DFT results

Compound, Symmetry, Case, Method, Result
Ba2Bi2Mg, Ibam, -, r2SCAN+rVV10, hole effective mass along c 0.35 m_e; hole effective mass along b 0.43 m_e; hole effective mass along a 1.1 m_e
defect chalcopyrite Ga2S4Zn, -, "Cr_Zn, optimal growth conditions for forming the defect", r2SCAN with HSE06 band edges, formation energy E_f of the defect with charge +3 for a Fermi level at the top of the valence band 0.10 eV; formation energy E_f of the defect with charge +2 for a Fermi level at the top of the valence band -0.73 eV; formation energy E_f of the defect with charge +1 for a Fermi level at the top of the valence band -0.33 eV; formation energy E_f of the defect with charge 0 for a Fermi level at the top of the valence band 0.96 eV; formation energy E_f of the defect with charge -1 for a Fermi level at the top of the valence band 3.53 eV